Computed values

* Cl₆F₂Ni (C2/m): r2SCAN+U+rVV10 local magnetic moment on Ni 1.58 Bohr magnetons
* monoclinic O₂Zr, Cu_Zr defect: HSE (remark: further charges may be stable) (2+/+) level relative to the valence band maximum 0.71 eV, (2+/+) level's depth below the conduction band minimum 4.55 eV, (+/0) level relative to the valence band maximum 1.08 eV, (+/0) level's depth below the conduction band minimum 4.17 eV, (0/-) level relative to the valence band maximum 1.14 eV
* MgRuSn₂ (Cmcm): r²SCAN Vzz at the Mg nucleus -2.18 ×10²¹ V/m², quadrupole asymmetry parameter for magnesium 0.63, absolute value of the nuclear quadrupole coupling constant of magnesium 10.5 MHz, highest zero-field quadrupole resonance frequency of the Mg nuclei 2.95 MHz, Vzz at the Ru nucleus 7.77 ×10²¹ V/m², quadrupole asymmetry parameter for ruthenium 0.11
* CaLaPtSr₂ (P4/mmm): r²SCAN hyperbolic bandwidth 0.00 eV, average interband ε₂ between 800 and 2500 nm 28